Simulation summary

[r2SCAN] orthorhombic Ag11Sb3 (Amm2): unit cell volume = 534.0 Å³, number of atoms in the cell = 28
[GFN1-xTB (tight binding)] monoclinic W2Mo2S5Se3 (Pm): unit cell volume = 216.1 Å³, number of atoms in the cell = 12, volume per atom = 18.01 Å³
[MACE-MPA-0 (machine-learned potential)] orthorhombic Li5AgCu4 (Cmmm): unit cell volume (20 atoms) = 285.5 Å³
[LDA] Bi-IV (Cmce): cell volume = 488.2 Å³, number of atoms in the cell = 16
[r2SCAN] monoclinic Ti2W2CoPt3Si8 (C2/m): volume of the conventional unit cell = 458.8 Å³, number of formula units Z = 2, volume per atom = 14.34 Å³
[vdW-DF] monoclinic BaZrSiO5 (C2/c): conventional cell volume = 481.1 Å³, number of formula units Z = 4
[r2SCAN+U] orthorhombic CoO2 (Pna2_1): volume of the unit cell = 222.8 Å³, number of atoms in the cell = 12
[PBEsol] tetragonal SnSe2 (I-42d): volume of the conventional unit cell = 361.6 Å³, number of formula units Z = 4
[r2SCAN] monoclinic Cu2B2STe2Se (C2): cell volume V = 294.5 Å³, number of atoms in the cell = 16
[r2SCAN] trigonal TlCdAsCl6 (P312): unit-cell volume = 271.3 Å³, number of atoms in the cell = 9
[LDA] tetragonal NaMgSb (P4/nmm): unit-cell volume = 157.5 Å³, number of formula units Z = 2, volume per atom = 26.26 Å³
[r2SCAN] orthorhombic Zr4AuC2 (Cmcm): unit cell volume (Z = 4) = 470.1 Å³
[BEEF-vdW] orthorhombic K2PdO2 (Immm): cell volume (10 atoms) = 174.0 Å³, volume per atom = 17.40 Å³
[r2SCAN] monoclinic CdFe2F6 (C2/c): unit cell volume = 414.0 Å³, number of formula units Z = 4
[PET-OMat-S (machine-learned potential)] Sr3Au2Ga4 (C2/m): cell volume V = 459.9 Å³, number of formula units Z = 2, volume per atom = 25.55 Å³
[r2SCAN] monoclinic Mg4Ag2Ga5 (P2/m): unit cell volume = 200.2 Å³, number of atoms in the cell = 11
[rVV10] trigonal VTe2 (P-3m1): unit-cell volume = 79.73 Å³, number of atoms in the cell = 3, volume per atom = 26.58 Å³
[SevenNet-0 (machine-learned potential)] monoclinic PbSnSSe (C2/m): unit cell volume (16 atoms) = 439.9 Å³, volume per atom = 27.49 Å³
[LDA] rhombohedral Au2AgZn (R-3m): unit-cell volume (hexagonal axes, 12 atoms) = 189.4 Å³
[PBEsol] antiperovskite Mn4N: volume of the unit cell = 50.05 Å³, number of atoms in the cell = 5, volume per atom = 10.01 Å³
[r2SCAN] tetragonal TmOBr (P4/mmm): cell volume = 132.7 Å³, number of atoms in the cell = 6
[MACE-MPA-0 (machine-learned potential)] InAlPBi (R3m): unit cell volume (hexagonal axes, 12 atoms) = 354.5 Å³, volume per atom = 29.54 Å³
[PET-MAD-S 1.6 (machine-learned potential)] hexagonal Sc2SbS (P-6m2): unit cell volume (Z = 1) = 87.44 Å³, volume per atom = 21.86 Å³
[r2SCAN] tetragonal BaThNb4Si4C2 (P4/mmm): unit cell volume (Z = 1) = 217.7 Å³